Simulation summary

| formula | space group | method | remark | E_mix (ref. SiO2 and GeO2, both I-42d) [meV per atom] |
|---|---|---|---|---|
| ordered Si0.75Ge0.25O2 | No. 81 | HISS | doubtful: it includes the strain energy of another functional's geometry | 8.500 |